| Compound | Symmetry | Theory | Result |
|---|---|---|---|
| Al8Fe4Mn | I4/mmm | DFT (r2SCAN) | conventional cell volume (26 atoms) 325.8 Å³ |
| CrRhSn2 | P-4n2 | DFT (r2SCAN) | volume of the conventional unit cell 336.2 Å³; number of formula units Z 4; volume per atom 21.01 Å³ |
| MoS8Ti2Zr | P2/m | rVV10 | volume of the unit cell 241.5 Å³; number of formula units Z 1 |
| AlNbRu2 | P4/mmm | CHGNet 0.3.0 (machine-learned potential) | unit cell volume 59.27 Å³; number of formula units Z 1; volume per atom 14.82 Å³ |
| AsGa3PSb | P3m1 | DFT-PBEsol | unit-cell volume 142.1 Å³; number of atoms in the cell 6 |
| La4PdGa | C2/c | DFT (r2SCAN) | conventional cell volume (24 atoms) 702.5 Å³ |
| AuBiSr | I41md | DFT-PBEsol | unit cell volume 360.8 Å³; number of formula units Z 4 |
| N3Na3W | Cc | r2SCAN+rVV10 | conventional cell volume (Z = 8) 839.4 Å³; volume per atom 14.99 Å³ |
| Ag2RbSbTe4 | I-42m | DFT-PBEsol | volume of the unit cell 562.9 Å³; number of formula units Z 2; volume per atom 35.18 Å³ |
| MnNi9Pt2 | P4/mmm | PET-OMat-S (machine-learned potential) | unit cell volume 142.1 Å³; number of formula units Z 1 |
| Ni2SbP | Pmmn | r2SCAN+rVV10 | volume of the unit cell 116.3 Å³; number of formula units Z 2 |
| Sr2Ni2GaGe | P4mm | DFT-PBEsol | volume of the unit cell (6 atoms) 130.8 Å³ |
| Al6N2PAs3 | P3m1 | MACE-MPA-0 (machine-learned potential) | unit-cell volume 218.6 Å³; number of atoms in the cell 12 |
| Cu2Ni | Cmcm | BEEF-vdW | unit-cell volume (12 atoms) 141.7 Å³ |
| In2Mg2Se5 | P-3m1 | DFT (LDA) | conventional cell volume 224.6 Å³; number of formula units Z 1; volume per atom 24.95 Å³ |
| AgF | P63/mmc | DFT (r2SCAN) | unit cell volume (Z = 2) 56.50 Å³ |